compound & symmetry & system & method & remark & result \\
\hline
Hg2BeTe3 & Cmc21 & - & r2SCAN+rVV10 & - & energy of the cheapest swap of two unlike atoms 0.52 eV \\
TiV15O24(011) & P1 & terminated by 4 O, with TiV3 beneath and, on the other side, terminated by 4 O, with 4 V, 4 O, 4 V, 4 O, 4 O and 4 V beneath & r2SCAN & - & mean surface energy 1.39 J/m²; mean tensile surface stress averaged over directions 0.6 N/m \\
Sr2PtCu3 & Pmm2 & - & r2SCAN & - & elastic constant (C44) 26.5 GPa; elastic constant (C55) 27.9 GPa; elastic constant (C66) 29.3 GPa \\
MgTi & P4/nmm & - & r2SCAN & - & formation energy 0.03 eV per atom \\
YTeBr & Pmmn & (001) in-plane biaxial strain of -1% & LDA & without LO-TO splitting & highest zone-center phonon frequency 207 cm⁻¹ \\
RbAl2F7 & P2/m & - & r2SCAN & - & mean Bader basin volume (Rb) 27.1 Å³; mean Bader basin volume (Al) 3.0 Å³; mean Bader basin volume (F) 14.8 Å³ \\
wurtzite gallium nitride & - & Cd_Ga-In_Ga & HSE06 & - & binding energy (positive if they attract) (Fermi level at the valence band's top) 0.02 eV; binding energy (positive if they attract) (Fermi level at mid-gap) -0.06 eV; binding energy (positive if they attract) (Fermi level at the conduction band's bottom) -0.06 eV; binding energy (positive if they attract) (between neutral defects) -0.01 eV \\
Sm3Ga & Pm-3m & - & r2SCAN & - & elastic constant (C11) 80.9 GPa; elastic constant (C12) 33.5 GPa; elastic constant (C44) 30.9 GPa \\